Simulation summary

Task: estimate the r²SCAN result for Mn₂AlB₄ (space group No. 71).
Answer: net magnetic moment 0.00 μB per formula unit

Q: What does r²SCAN+rVV10 give for BiTeSe₄ (space group No. 10)?
A: The net moment is 0.00 μB/formula unit.

Task: estimate the rev-vdW-DF2 result for FeNiCl₄ (space group No. 12) (remark: another spin order may be lower).
Answer: total spin moment per formula unit 6.0 μB

Q: What does r²SCAN+U give for BaMoO3 (space group P4/mmm)?
A: The magnetic moment per formula unit is 0.00 μB.

Q: What does WC give for Co5Ge2Si3 (space group P2/m) (remark: another spin order may be lower)?
A: The magnetic moment per formula unit is 1.92 μB.

Q: What does r²SCAN give for LiAsSe₂ (space group No. 9)?
A: The magnetic moment is 0.00 μB per formula unit.

Q: What does r²SCAN give for FeNi₁₄Zn (space group No. 38)?
A: The total magnetic moment is 12.47 μB per formula unit.

Task: estimate the r²SCAN result for TiAsH (space group No. 187).
Answer: magnetic moment 0.00 μB/formula unit